Simulation summary

When silver chloride (AgCl) (P6<sub>3</sub>/mmc) is calculated with DFT-r2SCAN, the volume of the conventional unit cell is 101.2 Å³ and the number of formula units Z is 2.

We ran DFT-PBEsol on GeTiO<sub>4</sub> (Cmmm) and found that its unit cell volume (12 atoms) is 119.1 Å³.

We ran DFT-PBEsol on zinc manganese fluoride (ZnMnF<sub>6</sub>) (P312) and found that its unit cell volume is 89.68 Å³, its number of formula units Z is 1 and its volume per atom is 11.21 Å³.

When AlKSTe (Pmm2) is calculated with DFT-PBEsol, the volume of the conventional unit cell is 126.6 Å³ and the number of atoms in the cell is 4.

When Al3InPAsSb2 (Amm2) is calculated with DFT-HSE06, the volume of the conventional unit cell is 425.7 Å³ and the number of atoms in the cell is 16.

When yttrium scandium silicide (Y<sub>2</sub>ScSi<sub>2</sub>) (Pnma) is calculated with DFT-r2SCAN, the volume of the conventional unit cell is 481.0 Å³ and the number of atoms in the cell is 20.

We ran DFT-r2SCAN on the Ca-Y-Mg compound CaY<sub>2</sub>Mg<sub>9</sub> (R-3m) and found that its volume of the unit cell (hexagonal axes) is 945.0 Å³, its number of formula units Z is 3 and its volume per atom is 26.25 Å³.

When orthorhombic Ag<sub>2</sub>SO<sub>4</sub> (Fddd) is calculated with MACE-MPA-0 (a learned potential that was trained on PBE), at its own relaxed structure and not DFT's, the unit cell volume is 819.3 Å³ and the number of formula units Z is 8.

When NiGeTeO6 (P312) is calculated with r²SCAN+U, the volume of the unit cell (9 atoms) is 95.31 Å³ and the volume per atom is 10.59 Å³.

We ran DFT-PBEsol on AuAg3 (P-6m2) and found that its unit cell volume (4 atoms) is 67.25 Å³.

We ran DFT-r2SCAN on the Sr-In-Bi compound Sr<sub>2</sub>In<sub>2</sub>Bi (Cmmm) and found that its volume of the unit cell is 325.6 Å³, its number of formula units Z is 2 and its volume per atom is 32.56 Å³.

When silver tantalum oxide (AgTaO<sub>3</sub>) (R3c) is calculated with HSE06+D3, the conventional cell volume (hexagonal axes) is 356.1 Å³ and the number of formula units Z is 6.

When lithium calcium protactinium fluoride (LiCaPaF<sub>8</sub>) (Pmmm) is calculated with DFT-r2SCAN, the unit-cell volume is 152.1 Å³ and the number of atoms in the cell is 11.

When GeIr<sub>2</sub>Se<sub>2</sub>S (P2<sub>1</sub>) is calculated with r²SCAN+rVV10, the unit-cell volume is 204.8 Å³ and the number of atoms in the cell is 12.

We ran PET-MAD-S 1.6 (machine-learned potential) on gallium aluminum arsenide (GaAlAs<sub>2</sub>) (P3m1) and found that its unit cell volume is 274.4 Å³, its number of formula units Z is 3 and its volume per atom is 22.87 Å³.

We ran DFT-r2SCAN on the Y-Cu-Al compound YCu<sub>5</sub>Al (Pnma) and found that its cell volume V (Z = 4) is 401.8 Å³ and its volume per atom is 14.35 Å³.

When PH<sub>3</sub>S (P-1) is calculated with r²SCAN+D4, the unit cell volume is 147.6 Å³, the number of formula units Z is 2 and the volume per atom is 14.76 Å³.

When KSbTe2 (R-3m) is calculated with PET-OMAD-S+D3(BJ) (machine-learned potential), the cell volume V (hexagonal axes, Z = 3) is 393.5 Å³ and the volume per atom is 32.80 Å³.

When the La-Pd-Ga compound LaPd<sub>2</sub>Ga<sub>3</sub> (P6/mmm) is calculated with DFT-PBEsol, the unit cell volume is 107.5 Å³ and the number of formula units Z is 1.

We ran WC on lanthanum zinc aluminum arsenide (LaZn<sub>2</sub>AlAs) (P4/nmm) and found that its volume of the conventional unit cell is 199.4 Å³ and its number of atoms in the cell is 10.

When tungsten nitride (WN) (P6<sub>3</sub>mc) is calculated with DFT (LDA), the unit cell volume is 45.40 Å³ and the number of atoms in the cell is 4.

When NiGaInScO<sub>6</sub> (R3) is calculated with DFT-PBEsol, the cell volume (hexagonal axes) is 319.7 Å³ and the number of formula units Z is 3.

We ran rMS-RPBEl on Ra<sub>4</sub>SbP<sub>3</sub>H<sub>4</sub> (R3m) and found that its cell volume (hexagonal axes, Z = 3) is 1060 Å³.

We ran DFT-r2SCAN on hcp Pd (P6<sub>3</sub>/mmc) and found that its volume of the unit cell is 30.00 Å³ and its number of atoms in the cell is 2.

We ran r²SCAN+rVV10 on AcBi3S6 (P21/m) and found that its volume of the conventional unit cell (Z = 2) is 532.0 Å³.

When thulium molybdenum carbide (Tm<sub>2</sub>Mo<sub>2</sub>C<sub>3</sub>) (C2/m) is calculated with DFT-r2SCAN, the conventional cell volume (Z = 2) is 200.5 Å³.

When åkermanite (MgCa<sub>2</sub>Si<sub>2</sub>O<sub>7</sub>) is calculated with DFT-HSE06, the unit cell volume is 307.2 Å³, the number of atoms in the cell is 24 and the volume per atom is 12.80 Å³.

We ran DFT-r2SCAN on the La-Pt-Ga compound La<sub>2</sub>Pt<sub>3</sub>Ga<sub>2</sub> (Cmcm) and found that its cell volume V (28 atoms) is 595.0 Å³ and its volume per atom is 21.25 Å³.

We ran DFT-r2SCAN on CaLaSi2 (Pmc21) and found that its unit cell volume is 198.0 Å³ and its number of formula units Z is 2.

When ruthenium iridium silicide (Ru<sub>2</sub>IrSi<sub>3</sub>) (P4/mmm) is calculated with TM, the unit cell volume is 75.81 Å³ and the number of atoms in the cell is 6.

When zinc-blende ZnSe (F-43m) is calculated with Stillinger-Weber (force field), the volume of the conventional unit cell is 182.2 Å³ and the number of formula units Z is 4.

When LiSbS2 (Pnma) is calculated with MACE-MPA-0+D3(BJ) (machine-learned potential), the unit-cell volume is 341.5 Å³ and the number of formula units Z is 4.